MgCd2Zn5Te8 (P3m1) by PBE => unit-cell volume 504.7 Å³, number of formula units Z 1, volume per atom 31.54 Å³